MnGeN2 in R-3m was studied in DFT-PBEsol (remark: not the ground state), where its unit cell volume (hexagonal axes) equals 124.6 Å³ and its number of formula units Z equals 3. Mn2CoAl3 in P4/mmm was studied in MACE-MPA-0 (machine-learned potential), where its unit cell volume (6 atoms) equals 76.16 Å³. Within DFT-PBEsol, ordered Zr0.75Ti0.25S2 in I-42m is found to have a unit cell volume (24 atoms) of 476.8 Å³ and a volume per atom of 19.87 Å³. Within DFT-PBEsol, TaVN2 in P-6m2 is found to have a unit cell volume of 38.29 Å³, a number of atoms in the cell of 4 and a volume per atom of 9.572 Å³. Pt3PdGeSi3 in Pm was studied in DFT-PBE, where its unit cell volume (8 atoms) equals 125.7 Å³. Within DFT (r2SCAN), LiMgPt2 in P-6m2 is found to have a unit cell volume (4 atoms) of 59.48 Å³. Within DFT-PBEsol, WC-type NbN is found to have a unit cell volume of 21.30 Å³ and a number of formula units Z of 1. antiperovskite Li3OCl was studied in SevenNet-0 (machine-learned potential), where its unit cell volume equals 59.46 Å³ and its number of formula units Z equals 1. ZnAl2Se2S2 in Imma was studied in DFT (r2SCAN), where its unit cell volume (28 atoms) equals 546.3 Å³ and its volume per atom equals 19.51 Å³. Within SevenNet-0 (machine-learned potential), In2Al3As2Sb3 in R3m is found to have a unit cell volume (hexagonal axes) of 900.6 Å³, a number of atoms in the cell of 30 and a volume per atom of 30.02 Å³. Within hybrid DFT (HSE06), Cu2HgSnS2Se2 in Fmm2 is found to have a unit cell volume (Z = 4) of 742.9 Å³. Within vdW-DF2, NiCdSn2 in P-3m1 is found to have a unit cell volume (Z = 1) of 101.7 Å³.